Simulation summary

Calculations on tetragonal FeRuIr6 (P4/mmm, tetragonal) with r²SCAN (remark: metallic, and in good metals electrons carry most of the heat) yield a ratio of bulk to shear moduli (K/G) of 1.61, a P-wave velocity V_P of 5.60 km/s, a sound velocity v_T (shear mode) of 3.27 km/s, a mean sound speed of 3.62 km/s, a θ_D of 448 K and a κ_min of 1.2 W/(m K). Calculations on tetragonal Sr2TcO4 (I4/mmm, tetragonal) with r²SCAN yield a ratio of bulk to shear moduli (K/G) of 1.83, a P-wave velocity V_P of 6.53 km/s, a sound velocity v_T (shear mode) of 3.67 km/s, a mean sound speed of 4.08 km/s, a θ_D of 505 K and a κ_min of 1.3 W/(m K). Calculations on orthorhombic LaGaAl2 (Amm2, orthorhombic) with r²SCAN (remark: metallic, and in good metals electrons carry most of the heat) yield a ratio of bulk to shear moduli (K/G) of 1.53, a P-wave velocity V_P of 5.04 km/s, a sound velocity v_T (shear mode) of 2.98 km/s, a mean sound speed of 3.30 km/s, a θ_D of 350 K and a κ_min of 0.78 W/(m K). With r2SCAN+U, we obtain for Sr2Fe2O5 (Pbam) a ratio of bulk to shear moduli (K/G) of 2.13, a P-wave velocity V_P of 6.20 km/s, a sound velocity v_T (shear mode) of 3.33 km/s, a mean sound speed of 3.72 km/s, a θ_D of 471 K and a κ_min of 1.3 W/(m K). Calculations on ZnSi64 (P-43m) with r²SCAN yield a ratio of bulk to shear moduli (K/G) of 1.61, a P-wave velocity V_P of 8.52 km/s, a sound velocity v_T (shear mode) of 4.96 km/s, a mean sound speed of 5.50 km/s, a θ_D of 604 K and a κ_min of 1.4 W/(m K). With r2SCAN+U, we obtain for orthorhombic BaNiO2 (Cmcm, orthorhombic) a ratio of bulk to shear moduli (K/G) of 2.75, a P-wave velocity V_P of 4.57 km/s, a sound velocity v_T (shear mode) of 2.26 km/s, a mean sound speed of 2.54 km/s, a θ_D of 302 K and a κ_min of 0.81 W/(m K). Calculations on tetragonal Ba3Lu2O5Se (P4/mmm, tetragonal) with r²SCAN yield a ratio of bulk to shear moduli (K/G) of 2.15, a P-wave velocity V_P of 4.25 km/s, a sound velocity v_T (shear mode) of 2.28 km/s, a mean sound speed of 2.54 km/s, a θ_D of 281 K and a κ_min of 0.67 W/(m K). With r²SCAN, we obtain for monoclinic ordered BiGa0.5Al0.5O3 (P21/c, monoclinic) a ratio of bulk to shear moduli (K/G) of 2.11, a P-wave velocity V_P of 5.83 km/s, a sound velocity v_T (shear mode) of 3.14 km/s, a mean sound speed of 3.51 km/s, a θ_D of 466 K and a κ_min of 1.3 W/(m K). With r²SCAN, we obtain for tetragonal SrLa2Au (P4mm, tetragonal) (remark: metallic, and in good metals electrons carry most of the heat) a ratio of bulk to shear moduli (K/G) of 1.63, a P-wave velocity V_P of 2.67 km/s, a sound velocity v_T (shear mode) of 1.55 km/s, a mean sound speed of 1.72 km/s, a θ_D of 156 K and a κ_min of 0.30 W/(m K). When CuAlTe2 (chalcopyrite, I-42d) is measured, the Debye temperature is 303 K. With r2SCAN+rVV10, we obtain for CuAlTe2 (Pm) a ratio of bulk to shear moduli (K/G) of 2.78, a P-wave velocity V_P of 2.55 km/s, a sound velocity v_T (shear mode) of 1.26 km/s, a mean sound speed of 1.41 km/s, a θ_D of 141 K and a κ_min of 0.32 W/(m K). With r²SCAN, we obtain for cubic YNbAl4 (F-43m, cubic) (remark: metallic, and in good metals electrons carry most of the heat) a ratio of bulk to shear moduli (K/G) of 1.33, a P-wave velocity V_P of 7.10 km/s, a sound velocity v_T (shear mode) of 4.34 km/s, a mean sound speed of 4.80 km/s, a θ_D of 546 K and a κ_min of 1.3 W/(m K). Calculations on hexagonal ScGaO3 (P63/mmc, hexagonal) with r²SCAN yield a ratio of bulk to shear moduli (K/G) of 2.19, a P-wave velocity V_P of 8.16 km/s, a sound velocity v_T (shear mode) of 4.35 km/s, a mean sound speed of 4.86 km/s, a θ_D of 650 K and a κ_min of 1.9 W/(m K). Calculations on Ca2(CO3)F2 (Pbcn) with r²SCAN yield a ratio of bulk to shear moduli (K/G) of 2.23, a P-wave velocity V_P of 6.38 km/s, a sound velocity v_T (shear mode) of 3.38 km/s, a mean sound speed of 3.78 km/s, a θ_D of 496 K and a κ_min of 1.4 W/(m K). With r2SCAN+U, we obtain for CuMn2Fe3(PO4)6 (P1) a ratio of bulk to shear moduli (K/G) of 2.40, a P-wave velocity V_P of 7.00 km/s, a sound velocity v_T (shear mode) of 3.62 km/s, a mean sound speed of 4.05 km/s, a θ_D of 530 K and a κ_min of 1.5 W/(m K). Calculations on monoclinic ZnP4 (P21/c, monoclinic) with r²SCAN yield a ratio of bulk to shear moduli (K/G) of 1.64, a P-wave velocity V_P of 5.95 km/s, a sound velocity v_T (shear mode) of 3.45 km/s, a mean sound speed of 3.83 km/s, a θ_D of 432 K and a κ_min of 1.0 W/(m K). Calculations on tetragonal MnPt6Ga (P4/mmm, tetragonal) with r²SCAN (remark: metallic, and in good metals electrons carry most of the heat) yield a ratio of bulk to shear moduli (K/G) of 3.10, a P-wave velocity V_P of 4.29 km/s, a sound velocity v_T (shear mode) of 2.04 km/s, a mean sound speed of 2.29 km/s, a θ_D of 277 K and a κ_min of 0.77 W/(m K). With r²SCAN, we obtain for monoclinic La2ZnPdO6 (P21/c, monoclinic) a ratio of bulk to shear moduli (K/G) of 2.68, a P-wave velocity V_P of 5.74 km/s, a sound velocity v_T (shear mode) of 2.86 km/s, a mean sound speed of 3.21 km/s, a θ_D of 413 K and a κ_min of 1.2 W/(m K). Calculations on trigonal BaInVF6 (P3m1, trigonal) with r2SCAN+U yield a ratio of bulk to shear moduli (K/G) of 2.31, a P-wave velocity V_P of 3.77 km/s, a sound velocity v_T (shear mode) of 1.98 km/s, a mean sound speed of 2.21 km/s, a θ_D of 267 K and a κ_min of 0.70 W/(m K). With r2SCAN+U, we obtain for 1T-Li2MnO2 a ratio of bulk to shear moduli (K/G) of 1.79, a P-wave velocity V_P of 7.42 km/s, a sound velocity v_T (shear mode) of 4.20 km/s, a mean sound speed of 4.67 km/s, a θ_D of 664 K and a κ_min of 2.0 W/(m K). With r2SCAN+rVV10, we obtain for Y4SiTe3 (Cmmm) (remark: metallic, and in good metals electrons carry most of the heat) a ratio of bulk to shear moduli (K/G) of 1.66, a P-wave velocity V_P of 4.60 km/s, a sound velocity v_T (shear mode) of 2.66 km/s, a mean sound speed of 2.95 km/s, a θ_D of 289 K and a κ_min of 0.60 W/(m K). With r2SCAN+rVV10, we obtain for tetragonal MgMnGa4Se8 (P-4, tetragonal) a ratio of bulk to shear moduli (K/G) of 1.89, a P-wave velocity V_P of 3.85 km/s, a sound velocity v_T (shear mode) of 2.15 km/s, a mean sound speed of 2.39 km/s, a θ_D of 244 K and a κ_min of 0.53 W/(m K). Calculations on Bi12MnO20 (C2) with r2SCAN+U yield a ratio of bulk to shear moduli (K/G) of 1.83, a P-wave velocity V_P of 3.27 km/s, a sound velocity v_T (shear mode) of 1.84 km/s, a mean sound speed of 2.05 km/s, a θ_D of 241 K and a κ_min of 0.61 W/(m K). With r²SCAN, we obtain for monoclinic Zn3Se2S (Cc, monoclinic) a ratio of bulk to shear moduli (K/G) of 2.17, a P-wave velocity V_P of 4.76 km/s, a sound velocity v_T (shear mode) of 2.54 km/s, a mean sound speed of 2.84 km/s, a θ_D of 303 K and a κ_min of 0.70 W/(m K). Calculations on tetragonal PrNi2Si2 (I4/mmm, tetragonal) with r²SCAN (remark: metallic, and in good metals electrons carry most of the heat) yield a ratio of bulk to shear moduli (K/G) of 1.80, a P-wave velocity V_P of 5.91 km/s, a sound velocity v_T (shear mode) of 3.34 km/s, a mean sound speed of 3.72 km/s, a θ_D of 441 K and a κ_min of 1.1 W/(m K). With r²SCAN, we obtain for Sc2SnS (R3m) (remark: metallic, and in good metals electrons carry most of the heat) a ratio of bulk to shear moduli (K/G) of 1.75, a P-wave velocity V_P of 5.61 km/s, a sound velocity v_T (shear mode) of 3.19 km/s, a mean sound speed of 3.55 km/s, a θ_D of 385 K and a κ_min of 0.88 W/(m K). Calculations on La5Sn2OSe (P4/mmm) with r2SCAN+rVV10 (remark: metallic, and in good metals electrons carry most of the heat) yield a ratio of bulk to shear moduli (K/G) of 2.19, a P-wave velocity V_P of 4.04 km/s, a sound velocity v_T (shear mode) of 2.15 km/s, a mean sound speed of 2.41 km/s, a θ_D of 231 K and a κ_min of 0.48 W/(m K). With r²SCAN, we obtain for SmMgGa (P-62m) (remark: metallic, and in good metals electrons carry most of the heat) a ratio of bulk to shear moduli (K/G) of 1.29, a P-wave velocity V_P of 4.67 km/s, a sound velocity v_T (shear mode) of 2.88 km/s, a mean sound speed of 3.18 km/s, a θ_D of 331 K and a κ_min of 0.71 W/(m K). Calculations on LiBa2Fe2N3 (C2/c) with r²SCAN yield a ratio of bulk to shear moduli (K/G) of 2.18, a P-wave velocity V_P of 4.59 km/s, a sound velocity v_T (shear mode) of 2.45 km/s, a mean sound speed of 2.73 km/s, a θ_D of 316 K and a κ_min of 0.79 W/(m K). Calculations on monoclinic Sc5Ge4 (C2/m, monoclinic) with r²SCAN (remark: metallic, and in good metals electrons carry most of the heat) yield a ratio of bulk to shear moduli (K/G) of 1.49, a P-wave velocity V_P of 5.96 km/s, a sound velocity v_T (shear mode) of 3.55 km/s, a mean sound speed of 3.93 km/s, a θ_D of 433 K and a κ_min of 1.0 W/(m K). With r2SCAN+rVV10, we obtain for monoclinic Sr5PdP (P21/m, monoclinic) a ratio of bulk to shear moduli (K/G) of 1.71, a P-wave velocity V_P of 3.00 km/s, a sound velocity v_T (shear mode) of 1.72 km/s, a mean sound speed of 1.91 km/s, a θ_D of 167 K and a κ_min of 0.31 W/(m K). Calculations on defect chalcopyrite HgIn2Te4 with r2SCAN+rVV10 yield a ratio of bulk to shear moduli (K/G) of 1.95, a P-wave velocity V_P of 2.77 km/s, a sound velocity v_T (shear mode) of 1.53 km/s, a mean sound speed of 1.70 km/s, a θ_D of 155 K and a κ_min of 0.30 W/(m K). With r²SCAN, we obtain for tetragonal UOs2Si2 (I4/mmm, tetragonal) (remark: metallic, and in good metals electrons carry most of the heat) a ratio of bulk to shear moduli (K/G) of 1.87, a P-wave velocity V_P of 4.91 km/s, a sound velocity v_T (shear mode) of 2.75 km/s, a mean sound speed of 3.06 km/s, a θ_D of 356 K and a κ_min of 0.89 W/(m K).